DFT results

compound, symmetry, system, method, remark, result, lab value
TaNbS, P4/nmm, -, r2SCAN+rVV10, -, share of sunlight that a flat surface absorbs 41 %; plasmonic quality −ε1/ε2 at 633 nm 0.19; reflectance at 633 nm 57 %, -
chromium(III) fluoride, Pnma, -, r2SCAN+U, -, largest altermagnetic splitting 0.07 eV; mean altermagnetic splitting 0.010 eV; lead of the best altermagnetic order over the best other 1.6 meV per magnetic atom, -
B1 potassium hydride, -, -, GGA-PBE, without LO-TO splitting, highest zone-center phonon 437 cm-1, -
HfC, P63mc, -, GGA-PBE, -, calculated smallest direct gap 0.669 eV, -
Au₃K₂CsSb₂, R3̄m, -, r²SCAN, -, density 6.71 g/cm³; energy above competing phases -15 meV/atom; cohesive energy 2.79 eV/atom, -
thallium calcium bromide, Pnma, -, r2SCAN+rVV10, -, density 4.93 g/cm³; energy above competing phases 14 meV/atom; cohesive energy 3.57 eV/atom, -
ScBi₂KO₆, R3, -, "r2SCAN, for one domain at 0 K", -, size of the longitudinal piezoelectric coefficient d along c 8.6 pC/N, -
Sn₂CdMgP₄, I4̄, -, G0W0 from r2SCAN (with r2SCAN's spin-orbit coupling added), -, calculated least direct gap by G0W0 with spin-orbit coupling 1.72 eV; calculated excess of the least direct gap over the band gap by G0W0 with spin-orbit coupling 0.00 eV, -
strontium disilicide, P6/mmm, -, r2SCAN+D3(BJ)-ATM, -, lowest optical phonon at the zone centre (negative if imaginary) -84.90 cm⁻¹, -
LiCa3Cu2As3, Amm2, -, r²SCAN, -, formation energy -1.0 eV/atom, -
cesium tantalate, Pm3̄m, -, r²SCAN, -, formation energy -2.6 eV/atom, -
CuBS₂, I4̄2d, -, r²SCAN, -, volume 14 Å³/atom, -
HfSiTe, P4/nmm, -, HSE06+D3, -, calculated band gap 0.0 eV, -
magnesium iron hydride, Fm3̄m, -, HSE, -, calculated least direct gap 4.25 eV, -
Os₂TaY, Fm3̄m, -, GGA-PBE, -, density 15.28 g/cm³; energy above competing phases 117 meV/atom; cohesive energy 7.47 eV/atom; states at Fermi level 0.13 per eV per atom, -
ordered SnTe₀.₅Se₀.₅, Ama2, -, r2SCAN+rVV10, -, magnetic moment 0.0 μB/atom, -
Co2Pt2Zn, I4/mmm, "double counting: fixed, kelvin: 600", "PBEsol+DMFT at 600 K with a fixed double counting, paramagnetic", -, "paramagnet's gap by DMFT 0.0 eV; mass enhancement by DMFT 4.0; electronic heat capacity coefficient γ by DMFT, per formula unit 95.6 mJ/(mol K²); paramagnet's largest lasting local moment along one axis by DMFT 1.4 μB; largest instantaneous local moment along one axis by DMFT 1.83 μB", -
beryllium molybdate, I4̄, -, GGA-PBEsol, -, elastic constant C33 105.9 GPa; elastic constant C44 36.30 GPa; Poisson's ratio (Hill average) 0.350; longitudinal speed of sound in a polycrystal 7.046 km/s; transverse speed of sound in a polycrystal 3.383 km/s; elastic Debye temperature 419.3 K, -
Y₄La₂O₉, C2/m, -, GGA-PBE, -, formation energy -3.5 eV/atom, -
NbNaK₂O₄, Amm2, -, r²SCAN, -, magnetic moment 0.0 μB/atom, -
samarium tantalate, C2/c, -, "r2SCAN, of the electrons alone, at long wavelengths", -, refractive index 2.073; birefringence 0.108, -
ZrHf₃Si₂N₂, Pm, -, GGA-PBE, -, calculated band gap 0.0 eV, -
copper iodide, Cm, -, vdW-DF-cx, -, density 5.95 g/cm³; energy above competing phases 73 meV/atom, CuI (F-43m): density 5.6 g/cm³
Th₄C₃P, Pm3̄m, -, GGA-PBEsol, -, calculated band gap 0.0 eV, -